First-principles data

- spinel CdCr₂O₄: LAK conventional cell volume 659.1 Å³, number of atoms in the cell 56
- Hf5TiFe4Ni2 (I4/mmm): DFT (r2SCAN) conventional cell volume 360.0 Å³, number of formula units Z 2, volume per atom 15.00 Å³
- β-As₂Te₃ (No. 166): vdW-DF-cx conventional cell volume (hexagonal axes) 411.0 Å³, number of atoms in the cell 15, volume per atom 27.40 Å³
- tetragonal MgInAlTe₄ (No. 82): r2SCAN+rVV10 conventional cell volume 469.1 Å³, number of atoms in the cell 14
- Sr2GaSn3 (P63/mmc): DFT (r2SCAN) conventional cell volume (Z = 2) 372.1 Å³
- stannite-type Cu₂ZnGeS₄: r2SCAN+rVV10 conventional cell volume 292.8 Å³, number of formula units Z 2
- orthorhombic YNiO₃: DFT (r2SCAN) conventional cell volume (Z = 4) 210.2 Å³
- CoSb3 (Im-3): RPBE conventional cell volume (Z = 8) 775.4 Å³
- monoclinic LaAlTeSe (No. 6): DFT (PBEsol) conventional cell volume (12 atoms) 314.4 Å³
- trigonal YGaP₂ (No. 156): PET-OMat-S (machine-learned potential) conventional cell volume 104.2 Å³, number of atoms in the cell 4
- hexagonal Ag₃In₅ (No. 193): DFT (r2SCAN) conventional cell volume (16 atoms) 361.8 Å³
- GdFeO3-type LaTiO₃: hybrid DFT (HSE06) conventional cell volume (Z = 4) 249.2 Å³